Computed values

At the PBEsol level, CuBSi<sub>4</sub>N<sub>4</sub> (P-43m, No. 215) shows a volume of the unit cell of 247.0 Å³ and a number of atoms in the cell of 10.